With HSE06 hybrid DFT, we obtain for Ag3SbO4 (P4122) a computed least direct gap of 1.45 eV.
Calculations on K₂Au₂SnS₄ (P1̄) with r2SCAN+rVV10 yield an elastic constant (C44) of 16.2 GPa, an elastic constant (C55) of 6.8 GPa, an elastic constant (C66) of 6.7 GPa, an elastic constant (C14) of 3.0 GPa, an elastic constant (C15) of 0.2 GPa and an elastic constant (C16) of -2.3 GPa.
With r2SCAN+rVV10 shifted to the HSE06 gap, we obtain for Na₂LaCeSe₄ (P2/m) a refractive index at 589 nm (perpendicular to the bc plane) of 2.17, a refractive index at 589 nm (along b) of 2.29 and a refractive index at 589 nm (along c) of 2.29.
Calculations on Cu₄HfS₄ (I4̄2m) with r2SCAN meta-GGA (remark: signs depend on the cell's orientation) yield a piezoelectric stress coefficient (e14) of 0.00 C/m² and a piezoelectric stress coefficient (e36) of -0.12 C/m².
With r2SCAN+U, we obtain for Sr₂La₃CuFe₄O₁₅ (R3̄m) a site moments (Cu) of -0.84 μB.
With r2SCAN meta-GGA, we obtain for Bi25VO40 (C2) an electron effective mass of 0.73 m_e.
Calculations on the Pnma SrHfO₃ (101)/P4₂/nmc HfO₂ (001) interface with r2SCAN+rVV10 with HSE06 band edges yield a valence offset (film less substrate) of 1.36 eV and a conduction offset (film less substrate) of 0.797 eV.
With HISS, we obtain for Y2HfO3 (I4/mmm) a computed band gap of 0.0 eV.
Calculations on LaRu₂P (Cmcm) with r2SCAN meta-GGA yield a states at the Fermi level of 0.45 per eV per atom.
With r2SCAN meta-GGA, we obtain for Ti₄SbAs₂P (P3̄m1) a magnetic moment of 0.0 μB/atom.
With r2SCAN meta-GGA, we obtain for Zr₂AgZn₂ (P4/mbm) (remark: metallic, and in good metals electrons carry most of the heat) a bulk over shear modulus of 2.21, a longitudinal sound speed of 4.93 km/s, a transverse sound speed of 2.62 km/s, a mean sound speed of 2.93 km/s, a Debye temperature of 331 K and a minimum lattice thermal conductivity of 0.81 W/(m K).
Calculations on TiGe₂O₆ (P4₂/mnm) (gap: own, wavelength: 589, thickness: 500) with r2SCAN with independent particles and r2SCANh's gap, at 589 nm yield a refractive index at 589 nm, if that lies below the direct gap of 2.193 and a birefringence at 589 nm, if that lies below the direct gap of 0.153.
With r2SCAN+rVV10, we obtain for C₁₀H₁₇N₇O₂ (P1̄) a distance to the next valence band of 0.01 eV.
With HSE06 hybrid DFT, we obtain for CsIn₂Te₄ (C2/m) a computed band gap of 0.5 eV.
Calculations on Ca4Pt3Ag (Pmm2) with r2SCAN meta-GGA yield a formation energy of -0.8 eV/atom.
Calculations on Ti₃VO₆ (Pc) with r2SCAN meta-GGA yield a density of 4.70 g/cm³, an energy above competing phases of 10 meV/atom, a cohesive energy of 6.64 eV/atom and a states at Fermi level of 0.21 per eV per atom.
Calculations on Zr₃NiRh₂Al₃ (P6̄2m) with r2SCAN meta-GGA yield a mean Bader charge (Zr) of 1.57 e, a mean Bader charge (Ni) of -2.97 e, a mean Bader charge (Rh) of -2.47 e and a mean Bader charge (Al) of 1.07 e.
With r2SCAN+U, we obtain for Li4Ni3Ti3Sb2O16 (P1) (remark: the magnetic order is undecided) a largest atomic moment of 1.67 μB, a magnetisation of 0.08 T and a lead of parallel spins over the best other order of -1.7 meV per magnetic atom.
Calculations on MgCd3S4 (P-43m) (at 300 K) with r2SCAN+rVV10 yield a median free path (heat carriers) of 130 nm, a median speed (heat carriers) of 2.1 km/s and a median lifetime (heat carriers) of 62 ps.
Calculations on chalcopyrite magnesium germanium diarsenide (against: GaAs) with DD-RSH-CAM yield a computed band gap by DD-RSH-CAM of 1.69 eV.
Calculations on NaZnCl3 (C2/c) with r2SCAN+rVV10 yield a computed band gap of 4.9 eV.
With MACE-MPA-0 (machine-learned potential), we obtain for CaZnHf₂O₆ (Imm2) a lowest optical phonon at the zone centre (negative if imaginary) of -82.56 cm⁻¹.
Calculations on LaNi (Pnma) with r2SCAN meta-GGA yield a plasma frequency of 2.92 eV, a rms Fermi velocity of 3.14 ×10⁵ m/s, a resistivity times mean free path of 19.8 ×10⁻¹⁶ Ω m², a lowest plasma frequency of 2.38 eV, a highest plasma frequency of 3.59 eV and a resistivity times mean free path along best axis of 13.2 ×10⁻¹⁶ Ω m².
With r2SCAN meta-GGA, we obtain for Ca2InGaS5 (Cmc21) an elastic constant (C44) of 27.0 GPa, an elastic constant (C55) of 33.6 GPa and an elastic constant (C66) of 28.8 GPa.
With r2SCAN+U, we obtain for Co₃U₂O₈ (Pnnm) an electrons per atom (filled shells, O 2p) of 4.8 and a band centre from the valence band top (filled shells, O 2p) of -3.26 eV.
With a dielectric-dependent hybrid + SOC, we obtain for the LaAlO₃–AgSbO₃ heterointerface grown on LaAlO₃(001) a hole barrier from the first layer into the second of -0.728 eV, a computed first layer's gap of 5.680 eV and a computed second layer's gap of 1.237 eV.
Calculations on SrPdSi₃ (I4mm) with r2SCAN meta-GGA yield a superconducting gap of 0.39 meV, a gap spread of 48 %, a London penetration depth of 47 nm, a coherence length of 270 nm, a Sommerfeld coefficient with phonon enhancement of 5.7 mJ/(K² mol of formula units) and a states of both spins at Fermi level of 0.31 per eV per atom.
Calculations on Ni₃AuZn₂ (P4/mmm) with r2SCAN meta-GGA yield a states at Fermi level with spin-orbit coupling of 0.41 per eV per atom.
With r2SCAN+rVV10, we obtain for a Zr₂AlN MAX phase(101̄0) slab a surface energy of 1.8 J/m2.
Calculations on barium interstitial migration in Ba₂Sn (Fm3̄m) (ion charge: 2, path: the easiest) with r2SCAN on a learned potential's paths yield a migration barrier of 0.39 eV.
Calculations on PuWB₃ (P2₁/m) with r2SCAN meta-GGA yield a mean Bader charge (Pu) of 1.13 e, a mean Bader charge (W) of 0.91 e and a mean Bader charge (B) of -0.68 e.
With r2SCAN+rVV10, we obtain for BaCa₂EuSb₂O (I4mm) a magnetic moment of 1.0 μB/atom.